Computed values

YRh6P4 (P-6) by DFT (r2SCAN) => ρ 8.76 g/cm3
InTcHf2 (Fm-3m, No. 225) by r2SCAN+rVV10 => ρ 12.43 g/cm3, energy relative to competing phases 183 meV per atom, cohesive energy of the solid 5.95 eV/atom, total density of states (TDOS) at EF 0.43 per eV per atom